Computed values

1. trigonal tin platinum selenide Sn2PtSe6 [P-31m], isolated sheet, 2L: r²SCAN+rVV10+SOC cleavage energy 0.3 J/m2
2. rhombohedral NdZnPO [R-3m], free holes: hybrid DFT (HSE06) Seebeck coefficient at 900 K (doping 1e+18 per cm³) 636 μV/K, Seebeck coefficient at 900 K (doping 1e+19 per cm³) 438 μV/K, Seebeck coefficient at 900 K (doping 1e+20 per cm³) 241 μV/K, Seebeck coefficient at 900 K (doping 1e+21 per cm³) 63 μV/K
3. monoclinic nickel cobalt telluride NiCo2Te4 [C2/m]: DFT (r2SCAN) nearest neighbours (Co–Te) 2.54 Å, nearest neighbours (Ni–Te) 2.66 Å
4. FeNF2 [C2/m]: r²SCAN+U+rVV10 energy above hull 99 meV/atom, density 2.79 g/cm³